Simulation summary

crystal, symmetry, theory, V/N [Å3/atom]
orthorhombic CoTaP, "Pnma, #62", GGA-PBEsol, 12.4